| Crystal | Space group | Case | Method | Trap level Et − Ev (-1/+1) [eV] | Trap depth Ec − Et (-1/+1) [eV] |
|---|---|---|---|---|---|
| hexagonal AgLa3SiSe7 | P6_3 | fluorine incorporated on the selenium sublattice, site 2b at 1/3 2/3 0.24 | DFT-HSE06 | 1.97 | 0.39 |